Crystal & Space group & System & Functional & Remark & Result \\
\hline
trigonal Cd6Se5Te & P31m & (10-10) surface, 13.1 Å thick film & DFT-PBEsol & - & surface EA 4.39 eV \\
monoclinic ZnMoO4 & C2/c & isolated sheet, thickness 1 layer & r2SCAN+rVV10 & - & surface EA 4.62 eV \\
SrFe3O(PO4)3 & P21/m & (001) surface, ending in O over O and P, from the bulk band edges & r2SCAN+U & - & surface EA 5.55 eV \\
monoclinic Y2O2(SO4) & C2/c & (310) surface, O termination above 4 O, from the bulk band edges & hybrid DFT (HSE06) & - & surface EA 1.13 eV \\
hexagonal ordered GaTe0.5S0.5 & P6_3mc & isolated sheet, layer count 2 & rVV10 & doubtful & surface EA 4.28 eV \\
tetragonal Ag2ZnSiTe4 & I-4 & (112) surface, Te termination above 2 Te, from the bulk band edges & r2SCAN+rVV10 & - & surface EA 4.32 eV \\
CrPd2O6 & - & neutral V_O defect (next to 1 Cr and 2 Pd) in a sheet, simulation box of 27 atoms & hybrid DFT (HSE06) & - & EA 7.02 eV \\
Tl4Nb2S11 & P-1 & (001) surface, ending in Tl over S, from the bulk band edges & hybrid DFT (HSE06) & - & surface EA 3.56 eV \\
ThNI & - & sheet & DFT (r2SCAN) & - & EA 3.05 eV \\
trigonal SrGaGeH & P3m1 & (10-10) surface, GaH termination above Ge, from the bulk band edges & DFT (r2SCAN) & - & surface EA 4.26 eV \\
tetragonal AgHg2AlTe4 & I-42m & (110) surface, AgAlTe2 termination above Te, from the bulk band edges & r2SCAN+rVV10 & - & surface EA 4.70 eV \\
orthorhombic Pr4N2Te3 & Pnma & (011) surface, Te termination above Pr, from the bulk band edges & r2SCAN+rVV10 & 4f levels left out & surface EA 3.59 eV \\